{"formula": "TaPd2 intermetallic", "sg": "Immm", "xc": "r²SCAN", "unit-cell volume (Z = 2) [Å³]": 93.24, "volume per atom [Å³]": 15.54}
{"formula": "MnSbO4", "sg": "C2221", "xc": "PBE+U", "volume of the unit cell (Z = 4) [Å³]": 312.5}
{"formula": "Mo2GeB2", "sg": "Pmmn", "xc": "r²SCAN", "volume of the conventional unit cell [Å³]": 112.1, "number of atoms in the cell": 10, "volume per atom [Å³]": 11.21}
{"formula": "TlHF2", "sg": "P63/mmc", "xc": "HSE", "unit cell volume [Å³]": 162.9, "number of formula units Z": 2}
{"formula": "Ga7AlSb8 (gallium aluminum antimonide)", "sg": "R3m", "xc": "r²SCAN", "unit cell volume (hexagonal axes) [Å³]": 1388, "number of formula units Z": 3, "volume per atom [Å³]": 28.92}
{"formula": "CeCu3Mn4O12", "sg": "Im-3", "xc": "r²SCAN", "unit-cell volume (Z = 2) [Å³]": 386.8}
{"formula": "AlKSTe", "sg": "Pmm2", "xc": "r²SCAN", "volume of the unit cell (Z = 1) [Å³]": 128.6, "volume per atom [Å³]": 32.16}
{"formula": "HfOSe", "sg": "P4/nmm", "xc": "r²SCAN", "cell volume V (Z = 2) [Å³]": 88.62}
{"formula": "Cs2Ni3CoF12 (cesium nickel cobalt fluoride)", "sg": "C2/m", "xc": "r2SCAN+U", "volume of the unit cell [Å³]": 533.2, "number of atoms in the cell": 36}
{"formula": "Cs2LiAlH6 (cesium lithium aluminum hydride)", "sg": "Fm-3m", "xc": "r2SCAN+rVV10", "conventional cell volume (40 atoms) [Å³]": 591.2, "volume per atom [Å³]": 14.78}
{"formula": "AgGaO2", "sg": "P4/mmm", "xc": "optB86b-vdW+U", "volume of the unit cell (Z = 1) [Å³]": 51.29}
{"formula": "Zn2Ni3As (zinc nickel arsenide)", "sg": "R-3m", "xc": "GGA-PBEsol", "conventional cell volume (hexagonal axes, Z = 3) [Å³]": 223.7, "volume per atom [Å³]": 12.43}